DFT results

Calculations on HfOsSi (hafnium osmium silicide) in Pnma, #62 with r²SCAN yield a magnetic moment of 0.00 μB/formula unit. Calculations on FeIr3Ni2Si3 (iron iridium nickel silicide) in P3m1, #156 with rSCAN (remark: another spin order may be lower) yield a total magnetization per formula unit of 3.22 Bohr magnetons. With r²SCAN+rVV10, we obtain for Ga2SeS in Pnma a magnetic moment per formula unit of 0.00 μB. With r²SCAN+U+rVV10, we obtain for MnFe2O2F4 in Pnnm a magnetic moment per formula unit of 0.00 μB. Calculations on Li4ReO5 (lithium rhenium oxide) in I4/m, #87 with r²SCAN yield a total spin moment per formula unit of 0.00 μB. With r²SCAN, we obtain for Ba1 Ga1 O3 Sc1 Sn1 Sr1 in Pbcm, #57 a total magnetic moment of 0.00 μB per formula unit. With r²SCAN, we obtain for Th3NiPt2Al3 intermetallic in P-62m, #189 a total magnetic moment of 0.00 μB per formula unit. With LDA+SOC, we obtain for Fe2In intermetallic in P-3m1, #164 (remark: another spin order may be lower) a total spin moment of 4.60 μB per formula unit. With HSE12s, we obtain for CoRuNi4Cu6 intermetallic in Cm, #8 (remark: doubtful; another spin order may be lower) a magnetic moment of 7.71 μB per formula unit. With PBE+U, we obtain for LiVF6 (lithium vanadium fluoride) in P2_1/c, #14 a total spin moment of 0.00 μB/formula unit. With r²SCAN+rVV10, we obtain for Ba8 K2 O10 in P1, #1 a total magnetic moment per formula unit of 0.00 μB. Calculations on orthorhombic perovskite NaMgF3 with r²SCAN+rVV10 yield a total magnetic moment of 0.00 μB per formula unit. With GGA-PBE, we obtain for VCl3 (vanadium chloride) in R-3, #148 a total spin moment per formula unit of 2.0 μB. With r²SCAN, we obtain for Ba8Hf3Ta4O24 (barium hafnium tantalum oxide) in I4/mmm, #139 a magnetic moment of 0.00 μB per formula unit. With PBEsol+SOC, we obtain for Co2PdPt intermetallic in P4/mmm, #123 a magnetic moment of 4.47 μB/formula unit. With HSE06, we obtain for CaGeO3 in I41/a a magnetic moment per formula unit of 0.00 μB. With HSE06, we obtain for Zr3Nb2N6 in P63/mmc a net magnetic moment of 0.00 μB per formula unit. With HSE06, we obtain for Na4HgP2 (sodium mercury phosphide) in R-3m, #166 a total magnetic moment of 0.00 μB per formula unit. With GGA-PBEsol, we obtain for Ba1 Hf1 Mn1 O6 W1 in F-43m, #216 (remark: doubtful; another spin order may be lower) a magnetic moment of 3.87 μB/formula unit. With r²SCAN, we obtain for La3Sc2 intermetallic in R-3m, #166 a magnetic moment of 0.00 μB/formula unit. With HSE06, we obtain for O5 Pr2 S2 Ti2 in I4/mmm, #139 (remark: 4f moments left out) a total spin moment per formula unit of 0.00 μB. With r²SCAN+rVV10, we obtain for SnF4 in I41/amd a net magnetic moment of 0.00 μB per formula unit. With r²SCAN, we obtain for SrBiMn2O6 (strontium bismuth manganese oxide) in I4mm, #107 a net magnetic moment of 7.0 μB/formula unit. With GGA-PBEsol, we obtain for Ca2Cu3Zn8Al6 intermetallic in R-3m, #166 a total magnetic moment of 0.00 μB per formula unit.